Computed values

[r2SCAN with HSE06 band edges] Ba2ZrTiO6 (Fm-3m), F on O's site (remark: further charges may be stable): emission width at 300 K (hole capture at charge 0) = 0.64 eV
[r2SCAN+D3(BJ)] potassium uranate (K₂UO₄) (Cmmm): static dielectric constant = 6.9
[DFT (r2SCAN)] SrCaRh₂Ge₂ (strontium calcium rhodium germanide) (P4mm): field gradient's asymmetry (Rh) = 0.62
[DFT (r2SCAN)] EuMg₅As₄ (europium magnesium arsenide) (P-3m1): mean Bader basin volume (Eu) = 21.1 Å³, mean Bader basin volume (Mg) = 6.8 Å³, mean Bader basin volume (As) = 43.0 Å³
[r2SCAN+rVV10] La-Sc-Al compound LaScAl₄ (R-3m): volume = 20.2 Å³/atom
[r2SCAN with HSE06 band edges] Al2O3 (Pna21), N on O's site, site 4a at 0.02 0.82 0.13 (remark: further charges may be stable): zero phonon line (electron capture at charge 0) = 4.83 eV, relaxation energy (electron capture at charge 0) = 1.62 eV, mean phonon energy (electron capture at charge 0) = 81 meV, lower bound on the Huang Rhys factor (electron capture at charge 0) = 20.1, emission peak if radiative (electron capture at charge 0) = 3.21 eV
[r2SCAN+U+rVV10] Fr₃Fe₂Cl₈ (francium iron chloride) (C2/m): log moment slope with log volume = 0.00, hydrostatic bulk modulus = 16.4 GPa
[r2SCAN+U] NiCoTeO₆ (P4₂nm): calculated band gap = 0.09 eV
[DFT (r2SCAN)] Ca₃Al₂As₄ (calcium aluminum arsenide) (Pnnm): rms displacement at 298 K (As, a) = 0.104 Å, rms displacement at 298 K (As, b) = 0.084 Å, rms displacement at 298 K (As, c) = 0.082 Å
[AM05] Sc₂CrH₆ (scandium chromium hydride) (Fm-3m), vanadium dopant on a Cr site, site fraction 1/4 (remark: doubtful: it includes the strain energy of another functional's geometry): substitution energy = 1.00 eV
[r2SCAN + spin-orbit coupling] MgBe₂As₂ (magnesium beryllium arsenide) (P-3m1): valence spin splitting = 0.00 meV, valence spin splitting coefficient α = 0.00 eV Å, conduction spin splitting = 0.00 meV, conduction spin splitting coefficient α = 0.00 eV Å
[DFT (r2SCAN)] Eu₄B₄O₁₁F₂ (C2/c): bulk over shear modulus = 2.08, longitudinal sound speed = 5.96 km/s, transverse sound speed = 3.23 km/s, mean sound speed = 3.60 km/s, Debye temperature = 490 K, minimum lattice thermal conductivity = 1.4 W/(m K)
[DFT (r2SCAN)] NiTa₃S₆ (nickel tantalum sulfide) (P6₃22), (0001) face, terminated by a half-occupied layer of Ni over 3 S: moment within spheres of topmost atoms (Ni) = 0.75 μB
[DD-RSH-CAM] hydrogen chloride (HCl) (I4mm), pressurized to 1.5 GPa: calculated smallest direct gap = 9.102 eV
[DFT (r2SCAN)] Ca-Pd-In compound Ca₃Pd₈In (R3m): bulk modulus = 110 GPa
[GAM] In6PSb5 (C222), +6.75% shear strain between [100] and [010]: lowest optical phonon at the zone centre (negative if imaginary) = 40.66 cm⁻¹